Simulation summary

According to r²SCAN, Cs2Na2IrO4 (C2/m) has an asymptotic Curie temperature of -46 K.

According to PET-OMat-S (machine-learned potential), rhombohedral PdKCsH₂ (R3m) has an atomic volume of 30 Å3/atom.

According to r²SCAN, PdAgGa3 (C2/m) has a ΔEf of -0.2 eV/atom.

At the HSE06 level, a N substitutional on O adjacent to a N substitutional on O in wurtzite ZnO shows a metastable double donor level (2+/+) above Ev of 1.82 eV, a metastable double donor level (2+/+) below Ec of 0.71 eV, a metastable donor level (+/0) above Ev of 2.43 eV, a metastable donor level (+/0) below Ec of 0.10 eV, a metastable acceptor level (0/−) above Ev of 1.16 eV and a metastable acceptor level (0/−) below Ec of 1.37 eV.

At the HSE06 level, orthorhombic Y₄Ge₂C (Cmce) shows a calculated bandgap of 0.0 eV.

According to r²SCAN, an Au substitutional on Si in tetragonal SiO₂ (I4̄2d) (site fraction 1/16) has a substitution energy of 12.6 eV.

At the r²SCAN level, Y3SeS2 (Immm) shows an Y 4d contribution to N(EF) in states per eV per Y atom of 0.75, a Se 4p contribution to N(EF) in states per eV per Se atom of 0.078 and a S 3p contribution to N(EF) in states per eV per S atom of 0.074.

At the BLYP level, cubic AlNiRuNb(110) (F4̄3m) (4.3 Å slab) shows a work function of 3.6 eV.

At the r²SCAN level, Ba2Mo2N5 (C2/m) shows a stiffness coefficient c11 of 157 GPa, a stiffness coefficient c12 of 93.4 GPa, a stiffness coefficient c13 of 45.9 GPa, a stiffness coefficient c22 of 191 GPa, a stiffness coefficient c23 of 75.0 GPa and a stiffness coefficient c33 of 122 GPa.

According to r²SCAN, tetragonal GaPt₄Ge (P4/mmm) has a density of states at the Fermi level of 0.14 per eV per atom.

According to HSE06, Ta on Al's site in amorphous AlN (remark: this method missed its lab check in oxides; a learned potential made the glass; only 3 of 6 sites gave a value; often inside a band) has a standard deviation over sites of the vertical charge transition level above the VBM, charge 0 to -1 of 0.23 eV.

At the HSE06 level, H8Mn3P2O12 (P21/c) (remark: not the ground state) shows a highest spin magnetic moment among all atomic sites of 4.455 μ_B.